crystal; symmetry; system; method; remark; result
Mg2 Nb1 Pt3 Sb3; Cc, no. 9; -; r2SCAN; -; "nearest neighbours (Nb–Pt) 2.61 Å; nearest neighbours (Pt–Sb) 2.70 Å; nearest neighbours (Mg–Pt) 2.74 Å"
As4 Ca1 Co4 La1; P4/mmm, no. 123; -; r2SCAN; -; hydrostatic bulk modulus 91.2 GPa
Y2Pt4AgAl3; P-4m2; -; r2SCAN; -; "elastic constant (C11) 160 GPa; elastic constant (C12) 129 GPa; elastic constant (C13) 117 GPa; elastic constant (C33) 169 GPa; elastic constant (C44) 33.3 GPa; elastic constant (C66) 71.6 GPa"
Gd2 O5 Zr1; Cmcm, no. 63; temperature: 300; HSE06; -; "share of the heat-carrying phonons' scattering that is by four-phonon collisions at 300 K by the Boltzmann equation in HSE06 4.7 %; free path beyond which half of the heat is carried at 300 K by the Boltzmann equation in HSE06 67.9 nm"
Cl5 Mn1 Rb3; I4/mcm, no. 140; -; r2SCAN+U+rVV10; -; "Neel temperature 1.6 K; mean field temperature 2.2 K; Curie Weiss temperature -2.2 K; magnon bandwidth 0.22 meV; fastest magnon speed 0.13 km/s"
Al2 Ga1 In1 P4; P-42m, no. 111; uniaxial strain ∥ [001]: +2.4%; HSE06; -; "theoretical smallest direct gap 2.231 eV; energy relative to the unstrained cell 4.055 meV/atom; uniaxial stress, positive in tension 2.153 GPa"
Ni2 Ta1 W3; Fmm2, no. 42; -; MACE-MPA-0 (machine-learned potential); -; bulk modulus 268 GPa
Mn1 Te3 V1; P21/m, no. 11; -; r2SCAN+rVV10; -; "log moment slope with log volume 0.42; hydrostatic bulk modulus 46.9 GPa"
As1 Ga3 In3 P5; P3m1, no. 156; -; PBEsol; doubtful: the gap is so narrow that the bands may be inverted; hole mass (harmonic mean over directions) 0.140 m_e
Cu2 In1 O4 Sc1; P-3m1, no. 164; -; r2SCAN; -; highest polar longitudinal frequency 734 cm-1
Co3 S4; Fd-3m, no. 227; -; r2SCAN+rVV10; -; spin moment of Co 1.95 μB
Tb6Br7; C2/m; -; r2SCAN+rVV10; metallic, and in good metals electrons carry most of the heat; "bulk over shear modulus 1.64; longitudinal sound speed 2.95 km/s; transverse sound speed 1.71 km/s; mean sound speed 1.90 km/s; Debye temperature 183 K; minimum lattice thermal conductivity 0.37 W/(m K)"
Mo2 S6 W1; -; two-dimensional (2D) nanosheet, biaxially strained in plane by +3%; GW (G₀W₀@r2SCAN); -; theoretical smallest direct gap 1.955 eV
Cl6 K1 Sn1 Tb1; P-31c, no. 163; -; HSE06; 4f levels left out; theoretical band gap 4.8 eV
Br2 Ca1 O2 Pb2; C2/m, no. 12; -; r2SCAN+rVV10; -; volume 24 Å³ per atom
Lu1 Np1 O4; R-3m, no. 166; -; HSE06; -; theoretical least direct gap 2.69 eV
PdSeO3; C2/m; -; rVV10; doubtful: differences from other cells or methods may come from unequal k-meshes, smearings or other settings; mean electron mass 1.30 electron masses
NaCaLuH6; P-6; -1.5% biaxial strain in the (0001) plane, other dimensions held; PBEsol; -; "lowest optical phonon at the zone centre (negative if imaginary) 55.23 cm⁻¹; mean electronic relative permittivity 4.821; long-wavelength refractive index (mean over directions) 2.196; birefringence (extraordinary less ordinary index) 0.024"
Fe2CoMn2Ni; P4mm; on the lattice of Fe2CoPt2Ni; MACE-MPA-0 (machine-learned potential); -; lowest optical phonon at the zone centre (negative if imaginary) 79.31 cm⁻¹
Al2O3 with a crystalline MoZrC2 overlayer; -; -; r2SCAN with HSE06 band edges; "a learned potential made the glass; doubtful"; hole barrier 4.414 eV
Pd9 W1 Zn2; P4/mmm, no. 123; -; r2SCAN; -; states at Fermi level with spin-orbit coupling 0.59 per eV per atom
Rh1 Sn1 Th1(10-10) slab; P-62m, no. 189; top layer Sn, then Rh and, on the other side, top layer Rh1 Sn1 Th1, then Sn; r2SCAN; -; "mean surface energy 1.31 J/m²; mean tensile surface stress averaged over directions 1.5 N/m"
Bi1 Nb6 Sn1; Pm-3, no. 200; -; r2SCAN; -; "absorption of a small sphere in water (400 to 700 nm) 10 μm²/μm³; absorption of a small sphere in water (700 to 1350 nm) 3.7 μm²/μm³"
zinc-blende ZnTe; -; lithium incorporated on the zinc sublattice, under the most favorable growth conditions for the defect; r2SCAN+rVV10 with HSE06 band edges; -; "formation energy with Fermi level at valence band top (charge 0) 0.91 eV; formation energy with Fermi level at valence band top (charge -1) 0.98 eV"
Co1 Sb2 Ti5; I4/mcm, no. 140; -; r2SCAN; -; "field gradient Vzz (Co) -0.14 ×10²¹ V/m²; field gradient's asymmetry (Co) 0.00; quadrupole coupling size (Co) 1.45 MHz; highest NQR line (Co) 0.312 MHz; field gradient Vzz (Sb) 14.0 ×10²¹ V/m²; field gradient's asymmetry (Sb) 0.81"
Mn1 Rh4 Ti3; P4/mmm, no. 123; -; r2SCAN; -; energy of formation -0.8 eV per atom
Co1 Ge4 La2 Pt1; Amm2, no. 38; -; r2SCAN; -; resistivity times mean free path along worst axis 64.7 ×10⁻¹⁶ Ω m²
Bi1 P1 S4; Ibca, no. 73; -; r2SCAN+rVV10, corrected for spin-orbit coupling; -; energy of formation -0.3 eV per atom
ZrTi5Ga2O2; Amm2; -; TM; doubtful: it includes the strain energy of another functional's geometry; energy of formation -1.4 eV per atom
TiIrP; Pnma; -; r2SCAN; -; "mean Bader basin volume (Ti) 9.5 Å³; mean Bader basin volume (Ir) 17.7 Å³; mean Bader basin volume (P) 14.4 Å³"
CeCmO4; P21/m; -; Boltzmann equation in r2SCAN; -; "share of the lattice thermal conductivity that is tunnelling between modes at 300 K by the Boltzmann equation in r2SCAN 15.63 %; mean width of the phonons, as a share of their frequency, at 300 K by the Boltzmann equation in r2SCAN 3.75 %"
Heusler NdAg2In; -; -; r2SCAN; -; "states at the Fermi level per eV per atom of its element (Nd 5d) 0.68; states at the Fermi level per eV per atom of its element (Ag 4d) 0.042; states at the Fermi level per eV per atom of its element (In 5s) 0.015; states at the Fermi level per eV per atom of its element (In 5p) 0.38"